Calculated properties

[r2SCAN+rVV10] MgBr₂ (magnesium bromide) (P3̄m1): total magnetic moment per atom = 0.00 μB per atom
[DFT-r2SCAN] TlSnF₃ (Cc): total magnetic moment per atom = 0.00 μB per atom
[DFT-r2SCAN] Sr2AcReO6 (P-1): total magnetic moment per atom = 0.00 μB per atom
[DFT-r2SCAN] FeAgZn (P4/nmm): total magnetic moment per atom = 0.00 μB per atom
[DFT-r2SCAN] Sr₃Ag₂ (R3̄): total magnetic moment per atom = 0.00 μB per atom
[r2SCAN+D4] wolframite-type manganese molybdate (remark: in its own antiferromagnetic order): total magnetic moment per atom = 0.00 μB per atom
[DFT-r2SCAN] MnCu₇Al₂Si₂ (P2/c): total magnetic moment per atom = 0.00 μB per atom
[DFT-r2SCAN] La₃Ni₃Sn₄ (I4̄3d): total magnetic moment per atom = 0.00 μB per atom